PBEsol run on Hf3Sn2TiZr2 in No. 69 finished: volume of the unit cell = 658.1 Å³, number of atoms in the cell = 32
r2SCAN run on GaSr4Zn3 in No. 25 finished: volume of the unit cell (8 atoms) = 249.4 Å³, volume per atom = 31.17 Å³